Simulation summary

With r2SCAN, we obtain for NaGeN in P6₃mc, No. 186 a net magnetic moment per f.u. of 0.00 Bohr magnetons.
With r2SCAN+U, we obtain for SrCoRuO6 in P312 a net magnetic moment per f.u. of 0.00 Bohr magnetons.
With PBE, we obtain for MgCu2-type Pt₂Nd (remark: 4f moments left out) a net magnetic moment per f.u. of 0.00 Bohr magnetons.
With r2SCAN, we obtain for ZnNi₂NbSb₂ in I4̄2d, No. 122 a net magnetic moment per f.u. of 0.51 Bohr magnetons.
Calculations on BeRh₅Mg₂B₂ in P4/mbm, No. 127 with r2SCAN yield a net magnetic moment per f.u. of 0.00 Bohr magnetons.
Calculations on Pd₂B in Pnnm, No. 58 with r2SCAN+rVV10 yield a net magnetic moment per f.u. of 0.00 Bohr magnetons.
Calculations on LaCo9Pt2 in P4/mbm with PBE (remark: another spin order may be lower) yield a net magnetic moment per f.u. of 15.04 Bohr magnetons.
Calculations on Mg2TaN3 in Cmc21 with r2SCAN yield a net magnetic moment per f.u. of 0.00 Bohr magnetons.
Calculations on PrPdSb2 in P4/nmm with r2SCAN (remark: 4f moments left out) yield a net magnetic moment per f.u. of 0.00 Bohr magnetons.
With r2SCAN, we obtain for Hg₂Th in P6₃/mmc, No. 194 a net magnetic moment per f.u. of 0.00 Bohr magnetons.
Calculations on GaInMn₂ in P4/mmm, No. 123 with LDA (remark: another spin order may be lower) yield a net magnetic moment per f.u. of 4.84 Bohr magnetons.
Calculations on ZnSi(OH)6 in P21 with r2SCAN+rVV10 yield a net magnetic moment per f.u. of 0.00 Bohr magnetons.
Calculations on PdAs₂ (palladium diarsenide) in C2/c, No. 15 with HSE06 yield a net magnetic moment per f.u. of 0.00 Bohr magnetons.
Calculations on Pd₄Eu₃Ge₄ in I4̄3m, No. 217 with PBE+U (remark: another spin order may be lower) yield a net magnetic moment per f.u. of 21.57 Bohr magnetons.
With PBEsol, we obtain for Cd₆GdLa in P6̄m2, No. 187 (remark: another spin order may be lower) a net magnetic moment per f.u. of 7.25 Bohr magnetons.
With r2SCAN, we obtain for Nb₂₄As₁₇S₁₀ in Cm, No. 8 (remark: the magnetic order is undecided) a net magnetic moment per f.u. of 1.95 Bohr magnetons.
With r2SCAN0, we obtain for Sr2Hf7O16 in R-3 a net magnetic moment per f.u. of 0.00 Bohr magnetons.
Calculations on HfNF in Fmmm, No. 69 with r2SCAN+rVV10 yield a net magnetic moment per f.u. of 0.00 Bohr magnetons.
Calculations on MnCdNa₂Cl₆ in R3, No. 146 with PBEsol (remark: other calculations of this phase find no net moment) yield a net magnetic moment per f.u. of 5.0 Bohr magnetons.
With r2SCAN, we obtain for MgLaGe in P4/nmm, No. 129 a net magnetic moment per f.u. of 0.83 Bohr magnetons.
With r2SCAN, we obtain for UNd₆O₁₂ in R3̄, No. 148 (remark: 4f moments left out) a net magnetic moment per f.u. of 0.00 Bohr magnetons.
With PBEsol, we obtain for InCoRe in I4mm, No. 107 a net magnetic moment per f.u. of 0.36 Bohr magnetons.
With PBE, we obtain for CrGaO3 in R32 a net magnetic moment per f.u. of 0.00 Bohr magnetons.
With HSE06, we obtain for NbCu₂AgSe₄ in P4̄2m, No. 111 a net magnetic moment per f.u. of 0.00 Bohr magnetons.